Q: What does DFT (PBEsol) give for ScRhCoSi2 (space group F222) (remark: doubtful: it relaxed to a cell whose proportions differ from the given one's by over 8%)?
A: The volume of the conventional unit cell is 855.1 Å³ and the number of atoms in the cell is 60.

Q: What does DFT-LDA give for Co2SSe (space group No. 99)?
A: The volume of the conventional unit cell is 62.36 Å³ and the number of formula units Z is 1.